DFT results

When HfRuCo4 (space group F-43m) is calculated with PET-OMat-S (machine-learned potential), the volume of the conventional unit cell (24 atoms) is 308.1 Å³ and the volume per atom is 12.84 Å³.
When Ba4N2ICl (space group R-3m) is calculated with r2SCAN+rVV10, the volume of the conventional unit cell (hexagonal axes) is 702.0 Å³, the number of atoms in the cell is 24 and the volume per atom is 29.25 Å³.
We ran DFT-r2SCAN on F8 In2 Zn3 (space group R-3m, rhombohedral) and found that its volume of the conventional unit cell (hexagonal axes, 39 atoms) is 693.0 Å³.
When Ge9 Sn1 (space group R3m, rhombohedral) is calculated with DFT (LDA), the volume of the conventional unit cell (hexagonal axes) is 701.1 Å³ and the number of formula units Z is 3.
We ran AM05 on CdHgBi2As2 (space group Pm) and found that its volume of the conventional unit cell is 152.4 Å³ and its number of atoms in the cell is 6.
We ran DFT-r2SCAN on La3 Sb1 Se2 (space group Immm, orthorhombic) and found that its volume of the conventional unit cell is 369.1 Å³ and its number of atoms in the cell is 12.
We ran r2SCAN+rVV10 on Hf1 Nb1 Se1 (space group P4/nmm, tetragonal) and found that its volume of the conventional unit cell (6 atoms) is 120.0 Å³.
When chromium trifluoride (space group Cmcm, orthorhombic) is calculated with r2SCAN+U, the volume of the conventional unit cell is 662.9 Å³, the number of formula units Z is 12 and the volume per atom is 13.81 Å³.
When Al5 Cu2 Ir2 Ni1 (space group Cm, monoclinic) is calculated with PET-OMAD-S (machine-learned potential), the volume of the conventional unit cell is 282.6 Å³, the number of formula units Z is 2 and the volume per atom is 14.13 Å³.
We ran DFT-r2SCAN on Cs1 F6 Hg1 Sc1 (space group P312, trigonal) and found that its volume of the conventional unit cell is 189.4 Å³, its number of formula units Z is 1 and its volume per atom is 21.04 Å³.
When C3H3FN2O3 (space group P2_1/m, monoclinic) is calculated with rVV10, the volume of the conventional unit cell (24 atoms) is 253.6 Å³ and the volume per atom is 10.57 Å³.
When Br1 Sb1 Sr4 Te2 (space group I4/mmm, tetragonal) is calculated with r2SCAN+rVV10, the volume of the conventional unit cell (Z = 2) is 581.9 Å³.
When SrPbTi2O6 (space group Amm2) is calculated with DFT-r2SCAN, the volume of the conventional unit cell is 245.3 Å³ and the number of formula units Z is 2.
When MgHf2N (space group C2/m) is calculated with HISS, the volume of the conventional unit cell is 137.1 Å³ and the number of atoms in the cell is 8.
When HfTa2N4 (space group C2/m) is calculated with DFT-r2SCAN, the volume of the conventional unit cell is 169.5 Å³ and the number of atoms in the cell is 14.
We ran PET-OMat-S (machine-learned potential) on sodium (space group Im-3m, cubic) and found that its volume of the conventional unit cell is 73.87 Å³, its number of atoms in the cell is 2 and its volume per atom is 36.93 Å³.